First-principles data

Within MS2, Cu1 Ga3 Rh2 Sc3 (No. 189) is found to have an electronic density of states near the Fermi level (within about 0.2 eV) of 0.598 states/eV per atom.